Calculations on (HF)3(NO2F) in No. 1 with rev-vdW-DF2 yield a unit cell volume of 126.4 Å³ and a number of atoms in the cell of 10.

With rigid-ion Morse (force field), we obtain for Sr4ZrO6 in No. 167 a unit-cell volume (hexagonal axes, Z = 6) of 1073 Å³ and a volume per atom of 16.26 Å³.

Calculations on AgMgAlTe3 in No. 8 with SevenNet-l3i5 (machine-learned potential) yield a unit cell volume of 391.2 Å³ and a number of formula units Z of 2.

With DFT-LDA, we obtain for Co2ReGa in No. 225 (remark: doubtful) a unit-cell volume (16 atoms) of 189.6 Å³.

With optB86b-vdW, we obtain for ScZn2Al in P4/mmm a cell volume V (4 atoms) of 66.49 Å³ and a volume per atom of 16.62 Å³.

Calculations on Ta3Ni2Te4 in No. 10 with r2SCAN+rVV10 yield a volume of the unit cell of 198.9 Å³, a number of atoms in the cell of 9 and a volume per atom of 22.10 Å³.

With r2SCAN meta-GGA, we obtain for PtAu4 in No. 71 a unit cell volume (Z = 2) of 170.3 Å³.

With DFT (PBEsol), we obtain for Zn5NiO6 in No. 12 a conventional cell volume of 229.4 Å³ and a number of formula units Z of 2.

Calculations on In2PSb in No. 115 with r2SCAN+rVV10 yield a unit cell volume of 119.4 Å³, a number of formula units Z of 1 and a volume per atom of 29.86 Å³.

With rSCAN, we obtain for half-Heusler NaMgP a cell volume V (12 atoms) of 253.6 Å³.

With DFT (PBE), we obtain for rock-salt TiN in Fm-3m a volume of the conventional unit cell of 76.64 Å³ and a number of formula units Z of 4.

Calculations on Bi4Nb10TcTeO36 in P1 with r2SCAN meta-GGA yield a unit-cell volume of 669.8 Å³ and a number of formula units Z of 1.